First-principles data

GaAlP2 in P-4m2 by DFT (PBEsol) → harmonic average of the effective mass of holes over crystal directions 0.269 m_e, VRH shear modulus G 49.18 GPa, VRH Young's modulus 124.0 GPa, elastic stiffness constant C11 161.7 GPa, elastic stiffness constant C12 34.19 GPa